## NaZnPSe4 [#82]
r²SCAN+rVV10 results
energy above the convex hull: 55 meV/atom
cohesive energy E_c: 3.02 eV per atom
calculated density: 3.83 g/cc

## Cs3Bi3PaSe8 [#166]
r²SCAN+rVV10 results
energy above the convex hull: 21 meV/atom
cohesive energy E_c: 3.64 eV per atom
calculated density: 5.91 g/cc
ΔE_f with SOC: -1.013 eV per atom

## PbMn3(CO3)4 [#155]
r²SCAN+U results
energy above the convex hull: 16 meV/atom
calculated density: 4.42 g/cc
ΔE_f with SOC: -1.753 eV per atom

## C7H16N6O3 [P-1]
r²SCAN+rVV10 results
energy above the convex hull: 155 meV/atom
cohesive energy E_c: 4.35 eV per atom
calculated density: 1.48 g/cc

## Na2AgScCl6 [#146]
r²SCAN+rVV10 results
energy above the convex hull: 11 meV/atom
cohesive energy E_c: 3.74 eV per atom
calculated density: 2.89 g/cc

## NH4AgMoSe4 [#1]
r²SCAN+rVV10 results
energy above the convex hull: 43 meV/atom
cohesive energy E_c: 3.45 eV per atom
calculated density: 4.52 g/cc

## SrLaAgSe2S [#63]
r²SCAN+rVV10 results
energy above the convex hull: 26 meV/atom
cohesive energy E_c: 4.81 eV per atom
calculated density: 5.58 g/cc

## Li2HgNiF6 [P21/c]
r²SCAN+U results
energy above the convex hull: 53 meV/atom
calculated density: 5.67 g/cc
ΔE_f with SOC: -2.395 eV per atom

## Ra3V2S8 [R-3m]
r²SCAN+rVV10 results
energy above the convex hull: 0.0 meV/atom
cohesive energy E_c: 4.73 eV per atom
calculated density: 4.89 g/cc
ΔE_f with SOC: -1.690 eV per atom

## K2BaMgBr6 [#14]
r²SCAN+rVV10 results
energy above the convex hull: 57 meV/atom
cohesive energy E_c: 3.50 eV per atom
calculated density: 3.57 g/cc

## KSr(BH4)3 [#33]
DFT-r2SCAN results
energy above the convex hull: 0.0 meV/atom
cohesive energy E_c: 3.34 eV per atom
calculated density: 1.54 g/cc

## Sr2SnSe4 [P21/c]
r²SCAN+rVV10 results
energy above the convex hull: 37 meV/atom
cohesive energy E_c: 4.11 eV per atom
calculated density: 4.92 g/cc
ΔE_f with SOC: -1.515 eV per atom

## SrCa2YRh [P4/mmm]
DFT-r2SCAN results
energy above the convex hull: 95 meV/atom
cohesive energy E_c: 3.36 eV per atom
calculated density: 3.40 g/cc

## YSc2NpO8 [#65]
DFT-r2SCAN results
energy above the convex hull: 88 meV/atom
cohesive energy E_c: 6.64 eV per atom
calculated density: 5.65 g/cc
ΔE_f with SOC: -3.403 eV per atom

## Pb4SnPoS4 [#160]
r²SCAN+rVV10 results
energy above the convex hull: 37 meV/atom
cohesive energy E_c: 3.60 eV per atom
calculated density: 7.73 g/cc
ΔE_f with SOC: -0.435 eV per atom

## La3BeCrS7 [#173]
DFT-r2SCAN results
energy above the convex hull: 25 meV/atom
cohesive energy E_c: 5.29 eV per atom
calculated density: 4.34 g/cc

## Tl2BaP4O12 [#82]
DFT-r2SCAN results
energy above the convex hull: 0.0 meV/atom
cohesive energy E_c: 5.18 eV per atom
calculated density: 4.57 g/cc
ΔE_f with SOC: -2.324 eV per atom

## monoclinic neodymium aluminium borate [#15]
DFT-r2SCAN results
remark: 4f levels left out
energy above the convex hull: 0.0 meV/atom
calculated density: 4.15 g/cc
measured: NdAl3(BO3)4 (huntite, R32): density 4.15 g/cm³ (from lattice constants)

## TlPu(AsO4)2 [#12]
DFT-r2SCAN results
energy above the convex hull: 77 meV/atom
cohesive energy E_c: 4.56 eV per atom
calculated density: 5.72 g/cc
ΔE_f with SOC: -1.757 eV per atom

## C19H8AuCl10Tl [#2]
r²SCAN+rVV10 results
energy above the convex hull: 294 meV/atom
cohesive energy E_c: 4.78 eV per atom
calculated density: 2.82 g/cc
ΔE_f with SOC: -0.044 eV per atom

## RbMgVI6 [#5]
r²SCAN+U+rVV10 results
energy above the convex hull: 56 meV/atom
calculated density: 4.13 g/cc
ΔE_f with SOC: -0.989 eV per atom

## KErTe4 [#125]
r²SCAN+rVV10 results
remark: 4f levels left out
energy above the convex hull: 10 meV/atom
calculated density: 6.01 g/cc
ΔE_f with SOC: -1.070 eV per atom

## BeGa2S4 [#82]
DFT-r2SCAN results
energy above the convex hull: 6 meV/atom
cohesive energy E_c: 3.98 eV per atom
calculated density: 3.42 g/cc

## Rb4GaBr7 [#5]
r²SCAN+rVV10 results
energy above the convex hull: 72 meV/atom
cohesive energy E_c: 3.00 eV per atom
calculated density: 3.66 g/cc

## NaInPaCl6 [P-31c]
r²SCAN+rVV10 results
energy above the convex hull: 18 meV/atom
cohesive energy E_c: 4.02 eV per atom
calculated density: 3.43 g/cc
ΔE_f with SOC: -1.957 eV per atom

## SrNbVO6 [#143]
DFT-r2SCAN results
energy above the convex hull: 47 meV/atom
cohesive energy E_c: 6.26 eV per atom
calculated density: 4.42 g/cc

## ordered Rb1.5K0.5TlI3 [#12]
r²SCAN+rVV10 results
energy above the convex hull: 11 meV/atom
cohesive energy E_c: 2.77 eV per atom
calculated density: 4.46 g/cc
ΔE_f with SOC: -1.329 eV per atom

## SrV2O4 [Pmmn]
r²SCAN+U results
energy above the convex hull: 0.0 meV/atom
calculated density: 4.66 g/cc

## TlAuPuSe3 [#63]
r²SCAN+rVV10 results
energy above the convex hull: 16 meV/atom
cohesive energy E_c: 3.96 eV per atom
calculated density: 9.30 g/cc
ΔE_f with SOC: -0.938 eV per atom

## CsLiSnCl4 [#11]
r²SCAN+rVV10 results
energy above the convex hull: 45 meV/atom
cohesive energy E_c: 3.38 eV per atom
calculated density: 3.35 g/cc
ΔE_f with SOC: -1.790 eV per atom

## C17H14FNO3 [#4]
r²SCAN+rVV10 results
energy above the convex hull: 235 meV/atom
cohesive energy E_c: 5.17 eV per atom
calculated density: 1.43 g/cc

## Ba2Mg2P3 [C2/m]
r²SCAN+rVV10 results
energy above the convex hull: 11 meV/atom
cohesive energy E_c: 3.83 eV per atom
calculated density: 3.74 g/cc